At the r2SCAN+D3(BJ) level, ScBiSb2Se6 [No. 8] shows a unit-cell volume (Z = 2) of 540.7 Å³.